{"compound": "BaZnGa2Al", "space_group": "I-4m2", "method": "r²SCAN", "bulk modulus [GPa]": 56}
{"compound": "cubic AgCdCr4Se8", "space_group": "F-43m, cubic", "method": "PET-OMat-S (machine-learned potential)", "bulk modulus [GPa]": 64}
{"compound": "orthorhombic CuLiP2Sr2", "space_group": "Pmm2, orthorhombic", "system": "1/1 SL", "method": "GGA-PBEsol", "bulk modulus [GPa]": 57}
{"compound": "Cu2GeS2Se", "space_group": "Imm2", "method": "GGA-PBEsol", "bulk modulus [GPa]": 81}